DFT results

Rb₂HgSnS₄ in C2 was studied in r2SCAN+rVV10, where its unit cell volume (Z = 2) equals 462.7 Å³.
Within r2SCAN meta-GGA, La₃AlO in Pm-3m is found to have a unit cell volume of 127.5 Å³ and a number of formula units Z of 1.
TlSe-type InGaTe₂ was studied in r2SCAN+rVV10, where its unit cell volume equals 477.0 Å³ and its number of formula units Z equals 4.
Ba₂BiInSe₅ in Cmc2₁ was studied in r2SCAN meta-GGA, where its volume of the unit cell equals 1119 Å³, its number of atoms in the cell equals 36 and its volume per atom equals 31.07 Å³.
D023 zirconium trialuminide was studied in EAM (force field), where its unit cell volume equals 295.6 Å³ and its number of formula units Z equals 4.
indium bismuthide in P4/nmm was studied in mBEEF, where its conventional cell volume (Z = 2) equals 124.0 Å³.
Within vdW-DF-cx, Al₃GaN₂As₂ in Amm2 is found to have a volume of the unit cell of 260.2 Å³, a number of formula units Z of 2 and a volume per atom of 16.26 Å³.
Within HSE06 hybrid DFT, Zr₈O₂N₃ in R-3m is found to have a unit-cell volume (hexagonal axes) of 571.7 Å³, a number of formula units Z of 3 and a volume per atom of 14.66 Å³.
PtAuAg₂ in Pmm2 was studied in GGA-PBEsol, where its cell volume equals 64.83 Å³ and its number of atoms in the cell equals 4.
Within r2SCAN+rVV10, Tl2Cu3O2(SO4)2 in P-1 is found to have a volume of the conventional unit cell (Z = 1) of 259.8 Å³.
AgGa(SeO4)2 in C2/m was studied in r2SCAN meta-GGA, where its conventional cell volume (Z = 2) equals 319.0 Å³ and its volume per atom equals 13.29 Å³.
Within PBE+D3(BJ), Al2AsP in P-4m2 is found to have a unit cell volume of 86.16 Å³ and a number of formula units Z of 1.
SbSeO in I4/mmm was studied in r2SCAN meta-GGA, where its conventional cell volume (12 atoms) equals 229.5 Å³ and its volume per atom equals 19.13 Å³.
Within LAK, CsVN2 in Fd-3m is found to have a unit cell volume (32 atoms) of 596.2 Å³ and a volume per atom of 18.63 Å³.
Within r2SCAN meta-GGA, Y₆Si₂AsS₃ in C2/m is found to have a cell volume V (Z = 2) of 559.4 Å³.
Within PET-MAD-S 1.6 (machine-learned potential), ordered Hf₀.₂₅Zr₀.₇₅O₂ in Pmmm is found to have a cell volume (12 atoms) of 130.7 Å³.
Within GGA-PBEsol, mercuric oxide in F-43m is found to have a cell volume V of 141.9 Å³ and a number of atoms in the cell of 8.
Cu₂HgO₂ in P4₃2₁2 was studied in r2SCAN meta-GGA, where its cell volume V (20 atoms) equals 274.2 Å³.
Within PET-OMat-S (machine-learned potential), Ti₂Co₃Al₃ in R3m is found to have a unit cell volume (hexagonal axes, Z = 3) of 344.1 Å³ and a volume per atom of 14.34 Å³.
Within r2SCAN+U, Sr₁₄Ni₇O₂₇ in Immm is found to have a cell volume of 1258 Å³, a number of formula units Z of 2 and a volume per atom of 13.10 Å³.
Within r2SCAN+rVV10, cadmium tin arsenide in P-4m2 is found to have a cell volume V of 111.7 Å³ and a number of formula units Z of 1.
Ni₃Rh₃Al₂ in Pmmm was studied in GGA-PBEsol, where its unit-cell volume (8 atoms) equals 97.78 Å³.
Within r2SCAN meta-GGA, Pd2AlBi in P4/nmm is found to have a unit cell volume (Z = 2) of 152.6 Å³ and a volume per atom of 19.07 Å³.
Zn₂TiWN₄ in P6₃/mmc was studied in r2SCAN meta-GGA, where its unit cell volume (Z = 2) equals 168.6 Å³.
Within PET-OMAD-S (machine-learned potential), ZnSnN2 in F-43m is found to have a cell volume V of 866.0 Å³ and a number of formula units Z of 16.
Within HSE06 hybrid DFT, Cd2SnHgS2Te2 in Cm is found to have a conventional cell volume of 502.1 Å³, a number of atoms in the cell of 16 and a volume per atom of 31.38 Å³.
Within WC, cubic perovskite BaNbO₃ is found to have a unit-cell volume (5 atoms) of 68.18 Å³ and a volume per atom of 13.64 Å³.
Within r2SCAN meta-GGA, BaCu2P4 in Fddd is found to have a cell volume (Z = 8) of 1051 Å³.
Within r2SCAN meta-GGA, Ba₂BiInS₅ in Cmc2₁ is found to have a unit-cell volume (36 atoms) of 997.5 Å³.
Mo₄Si₂CN in P-3m1 was studied in optB86b-vdW, where its conventional cell volume equals 101.0 Å³ and its number of atoms in the cell equals 8.
Within GGA-PBEsol, ZrMoC₂ in P-6m2 is found to have a cell volume V of 44.67 Å³ and a number of atoms in the cell of 4.
Within MACE-MPA-0 (machine-learned potential), ordered Hf₀.₂₅Zr₀.₇₅S₂ in P-4m2 is found to have a volume of the conventional unit cell of 251.1 Å³ and a number of atoms in the cell of 12.